Simulation summary

NiHf4Si (I422, no. 97), V_Si×, 24-atom cell, from the pure elements | PET-OMAD-S (machine-learned potential) | formation enthalpy: 3.25 eV
Sn3Cu2AuPd6 (Pmmm, no. 47), Cu_Sn× (next to 2 Au, 2 Cu and 8 Pd), 24-atom cell, from the pure elements | DFT-PBEsol | formation enthalpy: 0.74 eV
KCsO (C2/m, no. 12), K_i×, 36-atom cell, from the pure elements | DFT (r2SCAN) | formation enthalpy: 0.27 eV
layered NbLiO2, V_Nb×, Nb-rich | DFT (r2SCAN) | formation enthalpy: 3.79 eV
V2MoSi (P42/mmc), neutral Mo vacancy, 32-atom cell, from the pure elements | MS0 (remark: doubtful: it includes the strain energy of another functional's geometry) | formation enthalpy: 2.69 eV
Sn8GeSi7 (P-4, no. 81), V_Sn× (site 4 of 4), 32-atom cell, from the pure elements | SCAN (remark: doubtful: it includes the strain energy of another functional's geometry) | formation enthalpy: 1.85 eV
Ga7InO12 (P-1, no. 2), V_O×, site 2i at 0.13 0.87 0.13, O-rich | DFT (r2SCAN) | formation enthalpy: 4.34 eV
HfBr2I2 (P2/c, no. 13), V_Hf×, 30-atom cell, from the pure elements | DFT (LDA) (remark: doubtful: it includes the strain energy of another functional's geometry) | formation enthalpy: 7.24 eV